DFT results

Calculations on Ti_Ta in Ta2O5 [Cm] (site 2a at 0.48 0 0.45, in the growth that favours it most) with r²SCAN with HSE06 band edges yield a formation energy in the +1 charge state with the Fermi level at the valence band maximum of 1.39 eV, a formation energy in the -1 charge state with the Fermi level at the valence band maximum of 2.63 eV and a formation energy in the -2 charge state with the Fermi level at the valence band maximum of 6.81 eV. Calculations on BaPr2Sc2O7 [P42/mnm] with r²SCAN (remark: 4f levels left out) yield a calculated lowest direct bandgap of 4.20 eV. With r²SCAN+rVV10, we obtain for Ca3BiN [P63/mmc] a u_rms of Ca along c at 298 K of 0.116 Å, a u_rms,⊥c(Ca, 298 K) of 0.100 Å, a u_rms of Bi along c at 298 K of 0.128 Å, a u_rms,⊥c(Bi, 298 K) of 0.097 Å, a u_rms of N along c at 298 K of 0.098 Å and a u_rms,⊥c(N, 298 K) of 0.095 Å. Calculations on TaNi3 [Pmmn] with r²SCAN yield a root-mean-square displacement of Ta along one axis at 0 K of 0.028 Å and a root-mean-square displacement of Ni along one axis at 0 K of 0.039 Å. Calculations on IrIn6 [P4/mmm] with r²SCAN+D3(BJ) (remark: doubtful) yield a density of electronic states g(E) within roughly 0.2 eV on either side of the Fermi level of 0.462 states/eV per atom. Calculations on ZrNbP [Pnma] with r²SCAN yield an electrical resistivity along the a axis at 300 K of 34 micro-ohm cm, a ρb(300 K) of 43 micro-ohm cm and a ρ (I ∥ c) at 300 K of 33 micro-ohm cm. Calculations on SrGeAs2O8 [C2/m] (on the lattice of SrGeP2O8) with r²SCAN+D3(BJ)-ATM yield an average ε∞ of 3.158 and a long-wavelength index of refraction (isotropic average) of 1.777. With r²SCAN, we obtain for YCo2In [Pmma] an In 5p PDOS per atom integrated over occupied states of 2.4 and an indium 5p band centre (filled states only, Fermi level at zero) of -2.74 eV. Calculations on KNpSn2Cl8 [P-1] with r²SCAN+rVV10 yield a distance to the convex hull of 78 meV per atom, an E_coh of 3.71 eV per atom, a crystallographic density Dx of 3.61 g cm⁻³ and a heat of formation with spin-orbit effects included of -1.751 eV per atom. Calculations on Sr_Cs in CsSbPo2 [P21/c] (in the growth that favours it most) with r²SCAN+rVV10 with HSE06 band edges yield a formation energy for EF in the middle of the band gap of 0.62 eV. Calculations on CaGeSCl [P-3m1] with r²SCAN yield an incompressibility of 20 GPa. Calculations on a (110)-oriented surface of cuprite (Cu2O) (top layer a half-occupied layer of Cu, then CuO) with r²SCAN yield a displacement of surface copper atoms away from the middle of the slab of -0.95 Å. Calculations on Cu2PdO4 [P-1] (at 600 K) with r²SCAN yield a κ_lat of 6.9 W/(m·K), a kL (no isotope scattering) of 6.9 W/(m·K), a κ_lat (grain size 100 nm) of 5.1 W/(m·K), a lattice heat diffusivity of 1.9 mm²/s, a constant-volume heat capacity of 3.69 MJ/(m³ K) and a heat-capacity-weighted anharmonic phonon linewidth as a percentage of frequency of 3.0. With r²SCAN, we obtain for CaLa12Y3 [P4/mmm] a total magnetic moment per atom of 0.00 μ_B/atom. With r²SCAN, we obtain for LaPd3Pt2 [P6/mmm] a La 5d PDOS per atom integrated over occupied states of 1.9, a lanthanum 5d band centre (filled states only, Fermi level at zero) of -2.91 eV, a La 4f PDOS per atom integrated over occupied states of 0.2, a lanthanum 4f band centre (filled states only, Fermi level at zero) of -2.00 eV, a Pd 4d PDOS per atom integrated over occupied states of 9.2 and a palladium 4d band centre (filled states only, Fermi level at zero) of -2.81 eV. With r²SCAN, we obtain for Mn3FeGe2 [Ibam] a cell volume per atom of 14.6 Å^3/atom.